formula, space group, system, method, remark, result
ZnSr₂P₂, No. 36, -, r²SCAN with spin–orbit coupling, -, "thermopower S (undoped, a direction, 600 K) -259 μV/K; thermopower S (undoped, a direction, 900 K) -236 μV/K; Seebeck coefficient along b at zero doping and T = 600 K 330 μV/K; Seebeck coefficient along b at zero doping and T = 900 K 313 μV/K; Seebeck coefficient Sc of the undoped material at 600 K -439 μV/K; Seebeck coefficient Sc of the undoped material at 900 K -316 μV/K"
thulium formate, No. 160, -, r²SCAN shifted to the HSE06 gap, -, n(0) 1.71; ε∞ 2.94; refractive index at 589 nm 1.73; birefringence in the long-wavelength limit 0.024; double refraction for 589 nm light 0.029; νd 55
NaAu3Ga4S8, P1, -, r²SCANh, -, ε∞ 5.23; lowest zone-center optical phonon frequency 29 cm-1; ω_max(Γ) with LO–TO splitting 406 cm-1
Y₂SiTe, No. 160, -, HSE06, -, calculated electronic band gap 0.00 eV
RbNbO(P2O7), P21/c, -, r2SCAN, -, second-order elastic constant C46 1.7 GPa
brannerite-type cadmium metavanadate, -, "Ni_V, Δμ at the growth limit of lowest defect ΔHf", r²SCAN with HSE06 band edges, -, defect formation energy of the +3 charge state for EF at the valence band edge 2.44 eV; defect formation energy of the +2 charge state for EF at the valence band edge 1.54 eV; defect formation energy of the +1 charge state for EF at the valence band edge 1.96 eV; defect formation energy of the 0 charge state for EF at the valence band edge 3.48 eV; defect formation energy of the -1 charge state for EF at the valence band edge 5.32 eV; defect formation energy of the -2 charge state for EF at the valence band edge 7.66 eV
Ta₂Ba₂O₇, No. 74, -, r²SCAN with spin–orbit coupling, -, spin-orbit-induced spin splitting in the valence band 0.00 meV; coefficient α of the SOC-induced valence-band spin splitting 0.00 eV Å; conduction-band spin splitting Δc 0.00 meV; conduction-band spin-splitting constant α 0.00 eV Å
Cu2Au5Al, Pbam, -, the RPA on formation and cohesion (on r²SCAN's orbitals), -, RPA atomization energy per atom 3.43 eV per atom; random-phase-approximation (RPA) formation energy -0.16 eV per atom
SnPd₁₅Sc₄, No. 123, -, r2SCAN, -, calculated electronic band gap 0.00 eV
MgZrN2, I41/amd, "Al on Zr's site, in the growth that favours it most", r²SCAN with HSE06 band edges, -, defect formation energy of the +1 charge state for EF at the valence band edge 3.10 eV; defect formation energy of the 0 charge state for EF at the valence band edge 2.79 eV; defect formation energy of the -1 charge state for EF at the valence band edge 2.79 eV
Cr3Fe5, Cmmm, -, PBEsol+DMFT, -, largest paramagnetic-state d-shell local moment at long times 0.544 Bohr magnetons; max. instantaneous d moment 2.004 Bohr magnetons; QP mass enhancement 1.669
Li₆B₄O₉, No. 14, -, r2SCAN, -, average Bader volume per Li atom 3.0 Å³; average Bader volume per B atom 1.6 Å³; average Bader volume per O atom 16.8 Å³
BaGa2SiS6, P1, -, r2SCAN, -, maximum polar-mode LO frequency ωLO 556 cm-1
Zn₅MgSTe₃Se₂, No. 6, -, r2SCAN, -, hole effective mass (harmonic mean over directions) 0.294 m_0
BaPt2Au, R-3m, -, r2SCAN, "metallic, and in good metals electrons carry most of the heat", B/G 2.83; longitudinal speed of sound 3.11 km s⁻¹; transverse elastic wave velocity vt 1.53 km s⁻¹; average sound velocity 1.71 km s⁻¹; ΘD 173 K; minimum lattice thermal conductivity κ_min 0.40 W m-1 K-1
UPd5Al2, I4/mmm, -, r2SCAN, -, mass per unit volume 10.62 g/cm³; E_hull (compound itself excluded from the hull) 2 meV/atom; cohesive energy 4.94 eV per atom; Fermi-level density of states 0.62 per eV per atom
Sb2In2Se3Te3, R3m, -, MACE-MPA-0+D3(BJ) (machine-learned potential), -, bulk modulus B0 31 GPa
Ca3Cd2As2Se2, R-3m, -, r²SCAN+rVV10, -, total magnetic moment per atom 0.00 μ_B/atom
In₄S₃, No. 12, -, r2SCAN, -, E_hull (compound itself excluded from the hull) 44 meV/atom
defect chalcopyrite zinc gallium telluride, -, "N_Te, Δμ at the growth limit of lowest defect ΔHf", r²SCAN+rVV10 with HSE06 band edges, further charges may be stable, defect formation energy at mid-gap 2.12 eV
BeBaSiO₄, No. 8, -, HSE06, -, calculated electronic band gap 6.32 eV
B₈O, No. 8, -, r2SCAN, -, largest phonon frequency in the Brillouin zone 1176 cm-1; mean phonon frequency 740 cm-1; ΘD from the first moment of the phonon DOS 1420 K; maximum phonon gap 73 cm-1; E_ZPE 137.6 meV/atom; specific heat capacity at constant volume cV (T = 298 K) 0.904 kJ/(kg K)
NiScGe₃, No. 65, -, r2SCAN, -, reflectance (λ = 450 nm) 53 %; reflectance (λ = 550 nm) 57 %; reflectance (λ = 633 nm) 59 %; reflectance (λ = 650 nm) 59 %
P-3m1 La2O3(0001) on Fdd2 Au2O3(010), -, -, r²SCAN+rVV10 with HSE06 band edges, -, valence band offset of La₂O₃ with respect to Au₂O₃ -0.33 eV; conduction band offset of La₂O₃ with respect to Au₂O₃ 2.44 eV
AuY₃O₆, No. 2, electron transport, HSE06 with spin–orbit coupling, -, absolute Seebeck coefficient S(T = 300 K) at doping level N = 1e+18 cm⁻³ -647 μV/K; absolute Seebeck coefficient S(T = 300 K) at doping level N = 1e+19 cm⁻³ -449 μV/K; absolute Seebeck coefficient S(T = 300 K) at doping level N = 1e+20 cm⁻³ -253 μV/K; absolute Seebeck coefficient S(T = 300 K) at doping level N = 1e+21 cm⁻³ -74 μV/K
Cr₄CuO₁₂, No. 5, -, r²SCAN+U, -, mean atomic volume 13.7 A^3/atom
VAg₃Se₂S₂, No. 35, -, r²SCAN and r²SCAN+rVV10, signs depend on the cell's orientation, electrooptic constant r33 1.31 pm/V; electrooptic constant r13 1.01 pm/V; electrooptic constant r51 0.43 pm/V; electrooptic constant r23 0.09 pm/V; electrooptic constant r42 -0.09 pm/V
Cu₆RhNi, No. 38, -, r2SCAN, -, interband part of Im ε(ω) at a photon energy of 0.5 eV 84; interband part of Im ε(ω) at a photon energy of 0.75 eV 56; interband part of Im ε(ω) at a photon energy of 1 eV 54; interband part of Im ε(ω) at a photon energy of 1.25 eV 48; interband part of Im ε(ω) at a photon energy of 1.5 eV 38; interband part of Im ε(ω) at a photon energy of 2 eV 20
Fe₃(SO₄)₄·2H₂O, No. 14, -, r²SCAN+U, -, bulk modulus B0 57 GPa
BaVAs2O8, P21/c, -, r²SCAN+U, without LO-TO splitting, maximum zone-center phonon frequency (no LO-TO splitting) 1048 cm-1
Rh₂PbK₂O₆, No. 12, -, r2SCAN, -, second-order elastic constant C46 10.3 GPa
bismuth niobate, No. 9, -, r²SCANh, -, ε∞ 5.36; lowest zone-center optical phonon frequency 44 cm-1; ω_max(Γ) with LO–TO splitting 956 cm-1